First-principles data

Y6Au5Sn intermetallic [Cmmm, #65] was studied in r²SCAN, where its Im ε_inter at ħω = 3 eV equals 9.6 and its Im ε_inter at ħω = 5 eV equals 6.1. Y3Rh4Sn intermetallic [R-3m, #166] was studied in r²SCAN, where its Im ε_inter at ħω = 0.5 eV equals 83, its Im ε_inter at ħω = 0.75 eV equals 61, its Im ε_inter at ħω = 1 eV equals 29, its Im ε_inter at ħω = 1.25 eV equals 20, its Im ε_inter at ħω = 1.5 eV equals 13 and its Im ε_inter at ħω = 2 eV equals 11. Within r²SCAN, CaCu5In2 intermetallic [Immm, #71] is found to have an Im ε_inter at ħω = 3 eV of 7.0 and an Im ε_inter at ħω = 5 eV of 4.5. Within r2SCAN+rVV10, lanthanum platinum telluride (La2Pt2Te) [I4/mmm, #139] is found to have an Im ε_inter at ħω = 0.5 eV of 1.4, an Im ε_inter at ħω = 0.75 eV of 9.4, an Im ε_inter at ħω = 1 eV of 21, an Im ε_inter at ħω = 1.25 eV of 19, an Im ε_inter at ħω = 1.5 eV of 15 and an Im ε_inter at ħω = 2 eV of 14. Within r²SCAN, Au2BiGe [Pmmn, #59] is found to have an Im ε_inter at ħω = 0.5 eV of 107, an Im ε_inter at ħω = 0.75 eV of 61, an Im ε_inter at ħω = 1 eV of 40, an Im ε_inter at ħω = 1.25 eV of 29, an Im ε_inter at ħω = 1.5 eV of 24 and an Im ε_inter at ħω = 2 eV of 20. Within r²SCAN, Ni3Sn4 intermetallic [C2/m, #12] is found to have an Im ε_inter at ħω = 0.5 eV of 56, an Im ε_inter at ħω = 0.75 eV of 46, an Im ε_inter at ħω = 1 eV of 32, an Im ε_inter at ħω = 1.25 eV of 28, an Im ε_inter at ħω = 1.5 eV of 27 and an Im ε_inter at ħω = 2 eV of 21. tau-boride B6Ni21Sb2 was studied in r²SCAN, where its Im ε_inter at ħω = 3 eV equals 14 and its Im ε_inter at ħω = 5 eV equals 7.3. hafnium carbide (Hf3C2) [Fddd, #70] was studied in r²SCAN, where its Im ε_inter at ħω = 0.5 eV equals 51, its Im ε_inter at ħω = 0.75 eV equals 29, its Im ε_inter at ħω = 1 eV equals 19, its Im ε_inter at ħω = 1.25 eV equals 19, its Im ε_inter at ħω = 1.5 eV equals 18 and its Im ε_inter at ħω = 2 eV equals 15. CoNiAl2 intermetallic [P4/mmm, #123] was studied in r²SCAN, where its Im ε_inter at ħω = 3 eV equals 11 and its Im ε_inter at ħω = 5 eV equals 9.3. Within r²SCAN, SrGa4Sn4 intermetallic [P4_2/nmc, #137] is found to have an Im ε_inter at ħω = 0.5 eV of 149, an Im ε_inter at ħω = 0.75 eV of 116, an Im ε_inter at ħω = 1 eV of 98, an Im ε_inter at ħω = 1.25 eV of 74, an Im ε_inter at ħω = 1.5 eV of 59 and an Im ε_inter at ħω = 2 eV of 30. Sr2Rh5Bi4 [Fmmm] was studied in r²SCAN, where its Im ε_inter at ħω = 3 eV equals 9.1 and its Im ε_inter at ħω = 5 eV equals 7.5. VRh6Pd intermetallic [P4/mmm, #123] was studied in r²SCAN, where its Im ε_inter at ħω = 3 eV equals 18 and its Im ε_inter at ħω = 5 eV equals 4.5.